First-principles data

At the MS1 level, the (100) face of AgAuPdY (No. 119) (6.2 Å thick film) shows a work function φ of 3.76 eV.
At the DFT-r2SCAN level, the (111) face of rock salt scandium phosphide (No. 225) (outermost layer half a plane of P, subsurface Sc) shows a work function φ of 5.61 eV.
According to DFT-r2SCAN, the (111) face of VZrGe (No. 129) has a work function φ of 4.31 eV.
At the DFT-PBEsol level, the (10-11) face of Ni2Co2Ru3 (No. 166) (8.9 Å thick film) shows a work function φ of 4.80 eV.
Experiment gives Ag (Fm-3m) a work function of 4.3 eV (bulk). According to DFT-r2SCAN, the (0001) surface of hcp Ag (P63/mmc) has a work function φ of 4.36 eV.
At the DFT-PBEsol level, the (11-20) face of Ga2Pt2CaBa (No. 164) (6.6 Å thick film) shows a work function φ of 3.19 eV.
According to DFT-r2SCAN, the (001) face of MoVHf (No. 74) has a work function φ of 3.74 eV.
According to DFT-r2SCAN, the (131) face of Y5CaSe6 (No. 12) (outermost layer Y5CaSe6, subsurface Y5CaSe6) has a work function φ of 2.51 eV.
According to DFT-r2SCAN, the (120) surface of WCrCo2B2 (Pmn21) has a work function φ of 4.94 eV.
According to DFT-r2SCAN, the (310) face of Cd12Mg17 (No. 217) has a work function φ of 3.75 eV.
According to DFT (LDA), the (100) surface of TiTa (P4/nmm) (11.4 Å film) has a work function φ of 3.84 eV.
At the DFT-r2SCAN level, the (001) surface of Ta3Ir12Ge2 (P21/m) shows a work function φ of 4.91 eV.